Computed values

We ran DFT (r2SCAN) on Au1 Ge1 La2 in Fm-3m and found that its cell volume V is 430.0 Å³ and its number of atoms in the cell is 16.

We ran HISS on Co3In2B2 in Cmmm (remark: doubtful) and found that its cell volume V is 175.4 Å³ and its number of atoms in the cell is 14.

We ran DFT (r2SCAN) on Cu1 Ge1 Sr1 in I4$_1$md and found that its cell volume V (Z = 4) is 274.8 Å³.

We ran HSE06+D3 on Hf1 S1 Se5 Sn2 in P3m1 and found that its cell volume V (Z = 1) is 232.7 Å³ and its volume per atom is 25.86 Å³.

We ran SevenNet-l3i5 (machine-learned potential) on Ga4 P3 Sb1 in Amm2 and found that its cell volume V is 364.2 Å³, its number of formula units Z is 2 and its volume per atom is 22.76 Å³.

We ran r2SCAN+U+rVV10 on Cl2 I2 Mn1 Ti1 in P-3m1 and found that its cell volume V is 171.2 Å³, its number of formula units Z is 1 and its volume per atom is 28.53 Å³.

We ran DFT (PBEsol) on NiGaAl in F-43m and found that its cell volume V is 176.8 Å³ and its number of atoms in the cell is 12.

When KTaS4 in C2/c is calculated with r2SCAN+rVV10, the cell volume V is 616.8 Å³ and the number of atoms in the cell is 24.

When HfTi5N6 in P4/mmm is calculated with hybrid DFT (HSE06), the cell volume V (Z = 1) is 117.4 Å³.

When Mo1 O5 Sn1 in P2$_1$/m is calculated with vdW-DF-C09, the cell volume V (14 atoms) is 172.5 Å³ and the volume per atom is 12.32 Å³.

We ran DFT (r2SCAN) on Cu1 P2 Sm1 in I4/mmm and found that its cell volume V is 281.4 Å³ and its number of formula units Z is 4.

When Ag2 As2 Au1 K3 in C2/m is calculated with PET-OMat-S (machine-learned potential), the cell volume V is 463.1 Å³, the number of formula units Z is 2 and the volume per atom is 28.94 Å³.